Computed values

[BEEF-vdW] hexagonal Y-Ni-Cu compound YNiCu (No. 187): volume = 18.1 Å³/atom
[DFT-r2SCAN] tetragonal Hf-Ti-Pd-Al compound Hf2TiPd2Al5 (No. 127): plasma frequency = 2.79 eV, rms Fermi velocity = 3.36 ×10⁵ m/s, resistivity times mean free path = 22.6 ×10⁻¹⁶ Ω m², lowest plasma frequency = 2.75 eV, highest plasma frequency = 2.81 eV, resistivity times mean free path along best axis = 22.3 ×10⁻¹⁶ Ω m²
[r2SCAN+rVV10] monoclinic B2S2O9 (No. 5): bulk modulus = 42 GPa
[DFT-r2SCAN] trigonal strontium indium germanide (SrIn2Ge2) (No. 164): mean interband ε2 from 800 to 2500 nm = 5.9